r²SCAN+rVV10 and r²SCAN run on hexagonal Ca3Sr3As4P2 (P-62m, No. 189) finished: electron Frohlich coupling = 0.718, electron polaron binding = 21 meV, electron polaron mass = 0.28 m_e, hole Frohlich coupling = 0.834, hole polaron binding = 24 meV, hole polaron mass = 0.63 m_e
r2SCAN run on monoclinic ordered Mg0.75Zn0.25Ga (C2/m, No. 12) finished: width of hyperbolic range = 0.00 eV, mean interband ε2 from 800 to 2500 nm = 52
r2SCAN run on orthorhombic Sn3Ca4Sr3N2 (Cmmm, No. 65) finished: absorption of a small sphere in water (400 to 700 nm) = 13 μm²/μm³, absorption of a small sphere in water (700 to 1350 nm) = 3.4 μm²/μm³
r2SCAN run on tetragonal KBa4Be4Nb2O18B4ICl2 (P4_2nm, No. 102) finished: magnetic moment = 0.00 μB per atom
r2SCAN run on monoclinic Sr2K3SbO6 (131) surface (C2/m, No. 12) finished: surface energy = 0.51 J/m²
r²SCAN shifted to the HSE06 gap run on Sr2ZrSnO6 (P21/c) finished: refractive index at long wavelengths = 1.93, electronic permittivity = 3.73, refractive index at 589 nm = 1.96, birefringence at long wavelengths = 0.009, birefringence at 589 nm = 0.010, Abbe number = 44
r2SCAN run on LaRhSbO6 (P312) finished: bulk over shear modulus = 2.70, longitudinal sound speed = 5.94 km/s, transverse sound speed = 2.96 km/s, mean sound speed = 3.32 km/s, Debye temperature = 412 K, minimum lattice thermal conductivity = 1.1 W/(m K)
r²SCAN+U run on orthorhombic UK2Cl5 (Pnma, No. 62) finished: electron effective mass = 17.00 electron masses
r2SCAN run on antiperovskite AlPr3C (Pm-3m, No. 221) finished: volume = 27.4 Å³ per atom
r2SCAN run on tetragonal Fe2LaGe2 (I4/mmm, No. 139) finished: interband ε2 (3 eV) = 14, interband ε2 (5 eV) = 9.8
r2SCAN run on Os3AlSi2 (P4/mmm), 189Os Mössbauer spectrum finished: mean isomer shift against a source of ¹⁸⁹Ir = 0.61 mm/s
r²SCAN with HSE06 band edges run on triclinic MoNdO4Br (P-1, No. 2), Br_O, site 2i at 0.19 0.43 0.7, in the growth that favours it most (remark: further charges may be stable) finished: formation energy with Fermi level at valence band top (charge +1) = 0.11 eV, formation energy with Fermi level at valence band top (charge 0) = 1.77 eV